First-principles data

At the HSE06 with spin–orbit coupling level, CB electrons in β-Cd3TeO6 shows a Seebeck coefficient (1e+18 cm⁻³ doping, 600 K) of -410 uV/K, a Seebeck coefficient (1e+19 cm⁻³ doping, 600 K) of -219 uV/K and a Seebeck coefficient (1e+20 cm⁻³ doping, 600 K) of -73 uV/K.
According to r2SCAN with spin–orbit coupling, CB electrons in covellite CuS (remark: The undoped crystal's own electrons and holes change the coefficient by 10 μV/K or more up to 10²¹ per cm³ at 300 K, up to 10²¹ at 600 K and up to 10²¹ at 900 K, and the second set's often at heavier doping and lower temperature too. Those values, of which some even have their sign reversed, hang on the overlap, and on giving electrons and holes the same relaxation time. r2SCAN can close a real gap. HSE06 gives these bands no gap) has a Seebeck coefficient (1e+18 cm⁻³ doping, 600 K) of 16 uV/K, a Seebeck coefficient (1e+19 cm⁻³ doping, 600 K) of 16 uV/K, a Seebeck coefficient (1e+20 cm⁻³ doping, 600 K) of 16 uV/K and a Seebeck coefficient (1e+21 cm⁻³ doping, 600 K) of 18 uV/K.
At the r2SCAN with spin–orbit coupling level, p-type carriers in PrCuPb (P6_3/mmc) (remark: The undoped crystal's own electrons and holes change the coefficient by 10 μV/K or more up to 10²¹ per cm³ at 300 K, up to 10²¹ at 600 K and up to 10²¹ at 900 K, and the second set's often at heavier doping and lower temperature too. Those values, of which some even have their sign reversed, hang on the overlap, and on giving electrons and holes the same relaxation time. r2SCAN can close a real gap. In the DFT code and without spin-orbit coupling, HSE06 gives these bands no gap) shows a Seebeck coefficient (1e+18 cm⁻³ doping, 600 K) of -16 uV/K, a Seebeck coefficient (1e+19 cm⁻³ doping, 600 K) of -16 uV/K, a Seebeck coefficient (1e+20 cm⁻³ doping, 600 K) of -15 uV/K and a Seebeck coefficient (1e+21 cm⁻³ doping, 600 K) of -10 uV/K.
At the HSE06 with spin–orbit coupling level, CB electrons in 3C-SiC (F-43m) shows a Seebeck coefficient (1e+18 cm⁻³ doping, 600 K) of -529 uV/K, a Seebeck coefficient (1e+19 cm⁻³ doping, 600 K) of -333 uV/K and a Seebeck coefficient (1e+20 cm⁻³ doping, 600 K) of -151 uV/K.
At the HSE06 with spin–orbit coupling level, CB electrons in InSnF3 (Cm) shows a Seebeck coefficient (1e+18 cm⁻³ doping, 600 K) of -689 uV/K, a Seebeck coefficient (1e+19 cm⁻³ doping, 600 K) of -491 uV/K, a Seebeck coefficient (1e+20 cm⁻³ doping, 600 K) of -297 uV/K and a Seebeck coefficient (1e+21 cm⁻³ doping, 600 K) of -122 uV/K.
At the r2SCAN with spin–orbit coupling level, p-type carriers in PtF4 (Fdd2) (remark: The undoped crystal's own electrons and holes change the coefficient by 10 μV/K or more up to 10¹⁸ per cm³ at 900 K, and the second set's often at heavier doping and lower temperature too. Those values hang on the gap, and on giving electrons and holes the same relaxation time. r2SCAN usually makes a gap too narrow. HSE06 gives these bands a gap of 3.33 eV; The holes are so heavy that they may hop rather than move in bands, which the calculation assumes) shows a Seebeck coefficient (1e+18 cm⁻³ doping, 600 K) of 845 uV/K, a Seebeck coefficient (1e+19 cm⁻³ doping, 600 K) of 647 uV/K, a Seebeck coefficient (1e+20 cm⁻³ doping, 600 K) of 448 uV/K and a Seebeck coefficient (1e+21 cm⁻³ doping, 600 K) of 249 uV/K.
At the r2SCAN with spin–orbit coupling level, CB electrons in Ba6Hf5S16 (I4/mmm) (remark: The undoped crystal's own electrons and holes change the coefficient by 10 μV/K or more up to 10¹⁸ per cm³ at 900 K, and the second set's often at heavier doping and lower temperature too. Those values hang on the gap, and on giving electrons and holes the same relaxation time. r2SCAN usually makes a gap too narrow. HSE06 gives these bands a gap of 1.32 eV) shows a Seebeck coefficient (1e+18 cm⁻³ doping, 600 K) of -471 uV/K, a Seebeck coefficient (1e+19 cm⁻³ doping, 600 K) of -274 uV/K and a Seebeck coefficient (1e+20 cm⁻³ doping, 600 K) of -103 uV/K.
At the HSE06 with spin–orbit coupling level, CB electrons in ZrSnS3 (Pnma) shows a Seebeck coefficient (1e+18 cm⁻³ doping, 600 K) of -657 uV/K, a Seebeck coefficient (1e+19 cm⁻³ doping, 600 K) of -459 uV/K, a Seebeck coefficient (1e+20 cm⁻³ doping, 600 K) of -262 uV/K and a Seebeck coefficient (1e+21 cm⁻³ doping, 600 K) of -83 uV/K.